Computed values

## monoclinic Na2CdGeTe2Se2 (No. 5)
PBEsol results
cell volume: 441.7 Å³
number of formula units Z: 2

## RbNi2F5 (Imma)
PBE+U results
unit-cell volume (32 atoms): 492.5 Å³
volume per atom: 15.39 Å³

## orthorhombic MgSnAs2 (No. 33)
HSE06 results
cell volume V (16 atoms): 443.3 Å³

## ScAuAg (I4mm)
r²SCAN results
unit cell volume: 110.4 Å³
number of atoms in the cell: 6